{"compound": "indium gallium vanadium oxide InGaV₂O₆", "space_group": "No. 4", "method": "r2SCAN+U", "total spin moment per formula unit [μB]": 0.00}
{"compound": "HfSnO4", "space_group": "Cmmm", "method": "HSE06", "total spin moment per formula unit [μB]": 0.00}
{"compound": "SrCu₂SiS₄", "space_group": "No. 121", "method": "HSE06+D3", "total spin moment per formula unit [μB]": 0.00}
{"compound": "Sr₅Sb₂As", "space_group": "No. 62", "method": "r2SCAN+rVV10", "remark": "the magnetic order is undecided", "total spin moment per formula unit [μB]": 1.00}